Compound & Space group & Method & Result \\
\hline
CsClF6 & R-3 & PBEsol+D3 & cell volume V (hexagonal axes) 397.8 Å³; number of atoms in the cell 24 \\
Ga4C & P-43m & r²SCAN & unit cell volume 79.30 Å³; number of formula units Z 1 \\
CaB2C6 & P6/mmm & r2SCAN+rVV10 & cell volume 102.5 Å³; number of formula units Z 1 \\
K2NiF4-type Sr2MnO4 & - & r2SCAN+U & conventional cell volume (14 atoms) 179.3 Å³ \\